| Formula | Space group | Case | Method | Remark | Result |
|---|---|---|---|---|---|
| theta-Al2O3 | C2/m, #12 | complex of Si incorporated on the Al sublattice and a vacant Al site (SiAl–VAl) | HSE06 hybrid DFT | the host may rearrange around Si_Al–v_Al(+2); the host may rearrange around v_Al(+1) | complex binding energy (Si_Al[+] + Va_Al[+] -> (Si_Al–Va_Al)[2+], energy cost of separating the pair) -0.91 eV |
| α-quartz SiO2 | P3221, #154 | complex of interstitial H and a native O interstitial (H_i–O_i) | r2SCAN meta-GGA | - | complex binding energy (H_i[+] + O_i[0] -> (H_i–O_i)[+], energy cost of separating the pair) 0.43 eV; complex binding energy (H_i[+] + O_i[-] -> (H_i–O_i)[0], energy cost of separating the pair) 2.31 eV; complex binding energy (H_i[+] + O_i[2-] -> (H_i–O_i)[-], energy cost of separating the pair) 4.09 eV |
| beta-Si3N4 | P63/m | B on Si's site next to a vacancy of N | HSE06 hybrid DFT | B_Si–v_N(-4) can rearrange into a lower defect; the host may rearrange around B_Si–v_N(-4); B_Si–v_N(-4) may not be converged | complex binding energy (n-type limit, EF = Ec, energy cost of separating the pair) -1.71 eV |
| m-HfO2 | - | complex of Ca incorporated on the Hf sublattice and S incorporated on the O sublattice (CaHf–SO) | HSE06 hybrid DFT | the host may rearrange around Ca_Hf–S_O(+6); Ca_Hf–S_O(+6) may not be converged; the host may rearrange around Ca_Hf(0); S_O(+8) may not be converged | complex binding energy (Fermi level at the host's own trapped hole's level, energy cost of separating the pair) 1.23 eV |
| hexagonal GaN | - | complex of B incorporated on the Ga sublattice and O incorporated on the N sublattice (BGa–ON) | r2SCAN meta-GGA | - | complex binding energy (B_Ga[0] + O_N[+] -> (B_Ga–O_N)[+], energy cost of separating the pair) 0.51 eV |
| zinc-blende Si0.5Ge0.5 | F-43m, #216 | complex of P incorporated on the Si sublattice and a vacant Si site (PSi–VSi), ordered arrangement of the alloy atoms | HSE06 hybrid DFT | P_Si–v_Si(+1) can rearrange into a lower defect; P_Si–v_Si can rearrange into a lower defect; P_Si(+1) can rearrange into a lower defect | complex binding energy (P_Si[+] + Va_Si[0] -> (P_Si–Va_Si)[+], energy cost of separating the pair) 0.14 eV |
| monoclinic ZrO2 | P21/c, #14 | complex of Cl incorporated on the O sublattice and N incorporated on the O sublattice (ClO–NO) | PBE0 | Cl_O–N_O(+6) may not be converged | complex binding energy (Cl_O[+] + N_O[5+] -> (Cl_O–N_O)[6+], energy cost of separating the pair) 0.04 eV |
| β-Ga2O3 | C2/m, #12 | complex of Sn incorporated on the Ga sublattice and a native O interstitial (Sn_Ga–O_i) | r2SCAN meta-GGA | Sn_Ga–O_i(+1) is lower with its parts further apart | complex binding energy (Sn_Ga[+] + O_i[0] -> (Sn_Ga–O_i)[+], energy cost of separating the pair) -0.06 eV |